DFT results

crystal; symmetry; functional; isochoric specific heat at 298 K [J/(g K)]
LiErP4O12; C2/c, No. 15; r²SCAN; 0.570
ZnRhF7 (zinc rhodium fluoride); Imma, No. 74; r²SCAN; 0.608
Ba3(BO3)P; P63/mmc; r²SCAN; 0.316
YZnF5 (yttrium zinc fluoride); C2/c, No. 15; r²SCAN; 0.607